First-principles data

DFT (r2SCAN) run on tetragonal spinel lithium manganese oxide finished: magnetic moment = 0.00 μB per formula unit
hybrid DFT (HSE06) run on Zr2TiO6 in P42/mnm, #136 finished: magnetic moment per formula unit = 0.00 μB
r²SCAN+rVV10 run on Hg3SiS2F6 in P-3m1, #164 finished: total spin moment = 0.00 μB/formula unit
DFT (r2SCAN) run on Fe4Pt in I4/m, #87 finished: net moment per formula unit = 11.9 μB
r²SCAN+U run on LiGe2VO6 in P21/c finished: magnetic moment = 0.00 μB/formula unit
r²SCAN+rVV10 run on PbVO3 in P4mm, #99 finished: total moment μ_tot = 0.00 μB per formula unit
DFT (r2SCAN) run on NaAuHfO3 in Imma, #74 finished: net magnetic moment = 0.00 μB/formula unit
DFT (r2SCAN) run on Nb9O8N in P4/mmm, #123 finished: total magnetic moment per formula unit = 0.00 μB
DFT (r2SCAN) run on AlCrN2 in R-3m, #166 finished: magnetic moment = 0.00 μB/formula unit
DFT-PBEsol run on Li2MnCo3O8 in R3m, #160 (remark: another spin order may be lower) finished: total spin moment per formula unit = 2.00 μB
r²SCAN+rVV10 run on Ta5Fe in P4/mmm, #123 (remark: other calculations of this phase find no net moment) finished: magnetic moment = 0.55 μB per formula unit
DFT (r2SCAN) run on CaTiO3 in P4mm finished: total spin moment = 0.00 μB per formula unit
DFT (r2SCAN) run on LaZrO2 in Fd-3m, #227 finished: net magnetic moment = 0.00 μB per formula unit
vdW-DF2 run on NiCO3 in R-3c (remark: in its own antiferromagnetic order) finished: total magnetic moment per formula unit = 0.00 μB
DFT (r2SCAN) run on NiAg in Cmmm finished: magnetic moment per formula unit = 0.44 μB
DFT (r2SCAN) run on Ir5PtBeZnAl4 in Imm2, #44 finished: magnetic moment = 0.00 μB/formula unit
DFT (r2SCAN) run on NaRa2IrO6 in Fm-3m, #225 finished: total spin moment = 0.00 μB/formula unit
DFT (r2SCAN) run on Ga2SnS5 in Imm2 finished: total spin moment per formula unit = 0.00 μB
DFT (r2SCAN) run on C14 Laves phase NbFe2 in P63/mmc, #194 finished: total spin moment = 4.44 μB/formula unit
optB88-vdW run on isoferroplatinum (FePt3) (remark: not the ground state) finished: magnetic moment = 4.21 μB/formula unit
AM05 run on NiFeCo6 in Cmmm, #65 (remark: another spin order may be lower) finished: magnetic moment per formula unit = 12.75 μB
r²SCAN+U run on Na2MnCl4 in Pbam, #55 (remark: the magnetic order is undecided) finished: magnetic moment per formula unit = 0.00 μB
DFT (r2SCAN) run on Mn2CoAl in F-43m, #216 finished: net magnetic moment = 1.98 μB per formula unit
DFT-PBE run on YbMgSi in Pnma, #62 finished: net magnetic moment = 0.00 μB/formula unit
rev-vdW-DF2 run on IrSeI in F-43m, #216 finished: total magnetic moment = 0.00 μB/formula unit
r²SCAN+rVV10 run on TaSiTe in P4/nmm, #129 finished: total spin moment = 0.00 μB/formula unit
r²SCAN+rVV10 run on Pd3Sn2P2 in R-3m, #166 finished: magnetic moment per formula unit = 0.00 μB
r²SCAN+U+rVV10 run on Tl2Mn3Cl8 in C2/m, #12 finished: magnetic moment = 0.00 μB/formula unit
LDA+U run on TiBrCl in Imma, #74 (remark: another spin order may be lower) finished: magnetic moment = 2.00 μB/formula unit
OFR2 run on Co3Ga3Ge in R-3m finished: magnetic moment per formula unit = 1.39 μB
DFT (r2SCAN) run on L12 FePd3 finished: total spin moment = 4.41 μB per formula unit
PBE+U run on EuPdZn in Pnma, #62 finished: total magnetic moment = 7.19 μB per formula unit